First-principles data

Formula & Symmetry & System & Method & Remark & Result & observed \\
\hline
Mn3Ru3ZnP4(0001) & P-6m2 & outermost layer Mn3P (out of Mn3ZnP), subsurface Ru3P3 and, on the other side, outermost layer Zn (out of Mn3ZnP), subsurface Ru3P3 & r²SCAN & - & average surface energy of the two slab faces 1.50 J/m^2; mean tensile surface stress averaged over in-plane directions -1.7 N/m & - \\
MgZnTi2O6 & R3 & - & r²SCAN & - & E_f -3.0 eV/atom & - \\
MgNi3Si2 & P6/mmm & - & r²SCAN & - & Ni quadrupolar coupling constant CQ (absolute value) 14.5 MHz; Ni NQR frequency ν_NQR (highest line) 7.23 MHz; electric field gradient Vzz at Si -5.89 ×10²¹ V/m²; EFG asymmetry (Si) 0.00 & - \\
C6H6IKO4S & P21/c & - & r2SCAN+rVV10 & - & n(K 3p) per atom summed over filled states 6.0; centre of gravity of the occupied K 3p states with respect to the top of the valence band -10.91 eV; n(H 1s) per atom summed over filled states 0.6; centre of gravity of the occupied H 1s states with respect to the top of the valence band -5.72 eV; n(C 2p) per atom summed over filled states 2.9; centre of gravity of the occupied C 2p states with respect to the top of the valence band -4.38 eV & - \\
amorphous Hf1O1.22N0.52 on monolayer MoS2 & - & - & dielectric-dependent PBE0 & a learned potential made the glass; this method failed its lab check & calculated insulator band gap 4.308 eV & - \\
Sm3FeO6 & Cmc21 & - & r2SCAN+U & - & total magnetization excluding 4f moments 5 μB per formula unit; μ₀M (excl. 4f moments) 0.41 T & - \\
U2BiSbTe2 & P-4m2 & 1:1 superlattice & r²SCAN & - & magnetic moment 0.9 Bohr magnetons per atom & - \\
Bi2CuF11 & P-1 & - & r²SCAN & - & magnetic moment 0.1 Bohr magnetons per atom & - \\
VTc & Pm-3m & - & r²SCAN & - & magnetic moment 0.0 Bohr magnetons per atom & - \\
InS & P-6m2 & - & HSE06 with spin–orbit coupling & - & undoped electrical conductivity over relaxation time along the a axis at 900 K 0.00011 ×10¹⁸ per Ω m s; conductivity-to-relaxation-time ratio (undoped, c direction, 900 K) 0.00021 ×10¹⁸ per Ω m s & - \\
Fd-3m C(100) on Pa-3 MgSe2(100) & - & - & r2SCAN+rVV10 & - & d_min (film–substrate) 1.96 Å & - \\
Sr2Rh4ZnGa3 & P-4m2 & - & r²SCAN & - & closest Rh–Ga contact distance 2.49 Å; closest Rh–Zn contact distance 2.50 Å; closest Sr–Rh contact distance 3.26 Å & - \\
LaMg6Si2 & P4/mmm & - & r²SCAN & - & plasma energy 3.62 eV; Fermi-surface rms average of vF 6.44 ×10⁵ m/s; ρ·λ 26.6 ×10⁻¹⁶ Ω m²; smallest intraband plasma frequency 3.57 eV; maximum plasma frequency 3.72 eV; product of resistivity and electron mean free path along the most favourable axis 24.0 ×10⁻¹⁶ Ω m² & - \\
Cu3MgScSe4 & P-43m & - & r²SCAN & - & NLO coefficient d_powder 9.65 pm/V; maximum SHG coefficient d for parallel pump and harmonic polarizations 13.2 pm/V; RI 2.586; Miller's delta 0.052 pm/V & - \\
Zn2OS & I-42d & start: r²SCAN & GW (G0W0@r2SCAN) & - & calculated band-gap energy 2.8 eV & ZnO0.5S0.5 (alloy): band gap = 2.6 eV (film) \\
Rb3KPd2As2 & Pm & - & r2SCAN+rVV10 & - & saturation magnetic polarisation Js 0.052 T; degree of spin polarisation at the Fermi energy -42 % & - \\
BaAgTeF(101) & P4/nmm & outermost layer Ba, subsurface AgF & r2SCAN+rVV10 & - & γ_surf 0.6 J/m^2 & - \\
Ba4Cu3Zn & Pmm2 & - & r²SCAN & - & n(Ba 5p) per atom summed over filled states 6.0; normalized first moment of the occupied Ba 5p projected density of states about EF -14.38 eV; n(Cu 3d) per atom summed over filled states 9.9; normalized first moment of the occupied Cu 3d projected density of states about EF -2.94 eV; n(Zn 3d) per atom summed over filled states 10; normalized first moment of the occupied Zn 3d projected density of states about EF -7.43 eV & - \\
CaRh4Sn6 & I-42m & - & r²SCAN & - & ρ × λ (worst axis) 56.3 ×10⁻¹⁶ Ω m² & - \\
Ta2CrRu & P4/mmm & - & r²SCAN & metallic, and in good metals electrons carry most of the heat & K/G 2.31; longitudinal sound velocity 5.37 km s⁻¹; shear sound velocity 2.81 km s⁻¹; mean sound speed 3.14 km s⁻¹; Debye temperature 379 K; minimum lattice thermal conductivity 1.0 W m⁻¹ K⁻¹ & - \\
trigonal SiO2(10-10)/Nb2O5(100) & - & - & r2SCAN+rVV10 & - & d_min (film–substrate) 1.63 Å & - \\
NiAs-type magnesium telluride & P63/mmc & - & r2SCAN+rVV10 & - & hydrogenic donor binding energy 15.1 meV; orbit radius of a donor electron in the hydrogenic model 27.2 Å; static dielectric constant for point-charge screening 17.5 & - \\
Mg2Cu4Ga3 & Cmce & - & r²SCAN & - & absorptive part of the interband relative permittivity at 3 eV 12; absorptive part of the interband relative permittivity at 5 eV 4.8 & - \\
TaNbPt2S6Se2 & Cm & -4.5% (001) biaxial strain & HSE06+D3(BJ) & - & calculated band-gap energy 0.0 eV & - \\
CeHPo & P-6m2 & - & r²SCAN & - & absolute local spin moment on Ce including SOC 0.94 μ_B & - \\
TbNiBC & P4/nmm & - & r²SCAN & - & absorptive part of the interband relative permittivity at 3 eV 10; absorptive part of the interband relative permittivity at 5 eV 5.3 & - \\
Cu3SnSeS3 & Cm & - & r²SCAN & - & absorptive part of the interband relative permittivity at 0.5 eV 21; absorptive part of the interband relative permittivity at 0.75 eV 5.9; absorptive part of the interband relative permittivity at 1 eV 2.7; absorptive part of the interband relative permittivity at 1.25 eV 1.1; absorptive part of the interband relative permittivity at 1.5 eV 1.3; absorptive part of the interband relative permittivity at 2 eV 4.3 & - \\
TiMo3Ga2C2 & P3m1 & - & r²SCAN & - & C11 319 GPa; C12 95.9 GPa; C13 151 GPa; C33 307 GPa; C44 143 GPa; C14 -2.9 GPa & - \\
glassy (Y0.86La0.08Al0.06)2O3 & - & - & r2SCAN+rVV10 & a learned potential made the glass & electronic dielectric constant 3.93; static dielectric constant (electronic + ionic) 18.8 & - \\
P2O5 & Fdd2 & S on O's site, site 16b at 0.08 0.31 0.02 & r2SCAN with HSE06 band edges & further charges may be stable & zero-phonon energy for electron capture at a centre of charge +1 5.75 eV; average phonon energy for electron capture in charge state +1 75 meV; emission maximum assuming radiative electron capture by a center of charge +1 4.06 eV & - \\
L12 CrPt3 & - & - & r2SCAN+SOC & - & density of electronic states g(E) within roughly 0.2 eV on either side of the Fermi level 1.149 states/eV per atom; maximum spin magnetic moment on a single atom 3.161 μ_B; magnitude of the largest atomic orbital magnetic moment 0.146 μ_B & ordered moment = 2.22 μB (for Cr, 300 K, ordered alloy) \\
NbGe & P213 & - & r²SCAN & - & DOS at EF 0.38 per eV per atom & - \\